Computed values

Crystal, Space group, Functional, Result
ZrSiS, "P4/nmm, tetragonal", DFT-PBE, unit-cell volume 102.6 Å³; number of atoms in the cell 6; volume per atom 17.10 Å³
indium hafnium iridium oxide InHfIrO₆, "P4₂nm, tetragonal", DFT (r2SCAN), unit-cell volume 218.2 Å³; number of formula units Z 2
Sc-Ta-Fe-Co compound ScTaFeCo, "P4mm, tetragonal", DFT-PBE, unit-cell volume 59.62 Å³; number of atoms in the cell 4
Ta-W-Mo compound TaWMo₂, "C2/m, monoclinic", BEEF-vdW, unit-cell volume (Z = 2) 131.9 Å³